## Cd3Zn3SeOTe4 (space group No. 8)
r2SCAN results
volume: 27 Å³/atom

## NbPt3 (space group No. 194)
HSE06 results
bulk modulus B: 280 GPa

## C8H14O4 (space group No. 1)
SOGGA11 results
calculated band-gap energy: 5.0 eV

## KAg2InCl6 (space group R-3)
PET-OMAD-S+D3(BJ) (machine-learned potential) results
shear modulus (VRH average): 8.50 GPa
VRH Young's modulus: 22.32 GPa
C11: 35.08 GPa
C12: 19.01 GPa
C13: 10.34 GPa
C33: 31.32 GPa

## Rb2GdScO4 (space group P2/c)
an estimate of Ce³⁺'s light (r2SCAN+U ΔSCF and a learned potential's force constants, scaled to measurement) results
estimated Ce³⁺ 5d→4f emission energy: 1.71 eV

## Ba3Pd7B2 (space group No. 166)
r2SCAN results
enthalpy of formation: -0.5 eV per atom

## Ru5Al6Ge (space group No. 71)
r2SCAN results
imaginary part of the dielectric constant due to interband transitions at 3 eV: 12
imaginary part of the dielectric constant due to interband transitions at 5 eV: 8.7

## M'-LuTaO4 (space group P2/c), -2% biaxial strain in the (100) plane
BEEF-vdW results
conduction-band effective mass: 2.02 m₀

## YZnGe2 (space group I4/mmm)
r2SCAN results
imaginary part of the dielectric constant due to interband transitions at 3 eV: 19
imaginary part of the dielectric constant due to interband transitions at 5 eV: 8.4

## La2AgZn4Ga3 (space group P-4m2)
r2SCAN results
single-crystal elastic constant C11: 144 GPa
single-crystal elastic constant C12: 30.8 GPa
single-crystal elastic constant C13: 63.2 GPa
single-crystal elastic constant C33: 116 GPa
single-crystal elastic constant C44: 50.7 GPa
single-crystal elastic constant C66: 39.8 GPa

## BeZnGe2As4 (space group I-42m), at 600 K
r2SCAN results
cubic-to-harmonic force ratio in percent at classical thermal displacements: 23
four-phonon scattering as a percentage of all scattering of heat-carrying phonons: 15
100 × κC/(κP + κC): 1

## Ta4FePt (space group No. 124)
r2SCAN results
bulk modulus B: 229 GPa

## HP-Bi2O3 (space group No. 159)
r2SCAN results
largest linear electro-optic coefficient: 9.50 pm/V
max. electro-optic FOM (n³r): 158 pm/V
maximum n³r/ε with ε along the applied field: 4.23 pm/V

## ZrNbAl4 (space group No. 216)
PBEsol results
DOS within ~0.2 eV of EF: 0.394 states/eV per atom
shear modulus (VRH average): 96.00 GPa
VRH Young's modulus: 232.2 GPa
C11: 269.7 GPa
C12: 64.96 GPa
C44: 91.95 GPa

## AcCuIrO5 (space group No. 2)
r2SCAN shifted to the HSE06 gap results
calculated absorption onset energy minus bandgap: 0.01 eV
optical absorption edge at 10 μm⁻¹ (direct transitions only): 1.53 eV
linear absorption coefficient (direct transitions, 589 nm): 21 per μm
ideal solar cell efficiency for a 0.5 μm thick absorber with direct absorption only: 31.7 %

## ScAlN2 (space group No. 115), (001)-plane biaxial strain: +2%, cell clamped out of plane
r2SCAN results
total energy per atom referenced to zero strain: 10.73 meV per atom
avg. in-plane stress (+ = tension): 6.914 GPa